Calculated properties

formula; symmetry; theory; remark; result
a-Al–Si–Ca–O (28.3 at.% Al, 7.1 at.% Si, 3.9 at.% Ca and 60.6 at.% O); -; r2SCAN+rVV10; a learned potential made the glass; "density 2.963 g/cm³; Young's modulus 120 GPa; mean coordination of the cations 4.63; mean bond length 1.864 Å; formation energy -3.19 eV/atom"
Ba6PbO8; Fm-3m, cubic; r²SCAN; -; "density 6.01 g/cm³; energy above competing phases 53 meV/atom; cohesive energy 4.97 eV/atom"
Zn2Ga3; C2/m, monoclinic; r²SCAN; elastically unstable; density 6.86 g/cm³
BaC4O4; I4/mcm, tetragonal; r²SCAN; -; "density 3.29 g/cm³; energy above competing phases 320 meV/atom; cohesive energy 6.14 eV/atom"
Zr7N8; P-1; r²SCAN; -; "density 6.57 g/cm³; energy above competing phases 3 meV/atom; cohesive energy 7.09 eV/atom; states at Fermi level 0.23 per eV per atom"
Sr3Ni2O5; Immm; r²SCAN; -; "density 5.65 g/cm³; cohesive energy 5.13 eV/atom"
a-Si–Zr–O–N (30.2 at.% Si, 10.1 at.% Zr, 17.9 at.% O and 41.8 at.% N); -; r2SCAN+rVV10; a learned potential made the glass; "density 3.673 g/cm³; Young's modulus 173.458 GPa; mean coordination of the cations 4.444; mean bond length 1.866 Å; formation energy -1.739 eV/atom"
Ti4Mn3Pt; Pmmm, orthorhombic; r²SCAN; -; density 8.27 g/cm³
CsCdInSb2; P3m1, trigonal; r2SCAN+rVV10; -; "density 5.55 g/cm³; cohesive energy 2.47 eV/atom; states at Fermi level 0.07 per eV per atom"
Rb5O; P4/mbm, tetragonal; optB86b-vdW; -; "density 2.19 g/cm³; energy above competing phases 22 meV/atom; states at Fermi level 0.48 per eV per atom"
a-AsSbTeSe (atomic ratio As:Sb:Te:Se = 30:24:26:20); -; r2SCAN+rVV10; a learned potential made the glass; density 5.35 g/cm³
Al4GeC2; P6_3/mmc, hexagonal; r²SCAN; -; "density 3.39 g/cm³; energy above competing phases 102 meV/atom; cohesive energy 4.83 eV/atom; states at Fermi level 0.13 per eV per atom"